With r2SCAN+rVV10, we obtain for orthorhombic Tl2TaRb5As4 in Pnma a formation energy per atom of -0.58 eV/atom. With r2SCAN+SOC, we obtain for Fr2TlScCl6 in Fm-3m a formation energy per atom of -2.16 eV/atom. Calculations on Ta2Nb2AsSb3 in Pmm2 with GGA-PBEsol yield a formation energy per atom of -0.22 eV/atom. With r2SCAN+rVV10, we obtain for monoclinic NpAgSrTe3 in P2_1/m a formation energy per atom of -1.27 eV/atom. With r2SCAN+rVV10, we obtain for K3Ho3PaS8 in R-3m a formation energy per atom of -2.13 eV/atom. With r²SCAN, we obtain for monoclinic Cs2GeW3O12 in C2 a formation energy per atom of -2.31 eV/atom. With B3LYP, we obtain for cubic strontium chloride a formation energy per atom of -2.77 eV/atom. Experimentally, it has a formation enthalpy of -829 kJ/mol (298 K). Calculations on monoclinic TiGaAl3O8 in Cm with r²SCAN yield a formation energy per atom of -3.06 eV/atom. With PET-OMat-S (machine-learned potential), we obtain for tetragonal NbAlCN in P4/mmm a formation energy per atom of -0.53 eV/atom. With GGA-PBEsol, we obtain for tetragonal TcCs2FCl5 in I4mm a formation energy per atom of -1.54 eV/atom. With HSE, we obtain for tetragonal NiCaGeSi2 in I4mm (remark: doubtful: it includes the strain energy of another functional's geometry) a formation energy per atom of -0.45 eV/atom. With r²SCAN, we obtain for a random alloy of Cu3As0.5Fe0.5S4 in I-42m a formation energy per atom of -0.35 eV/atom.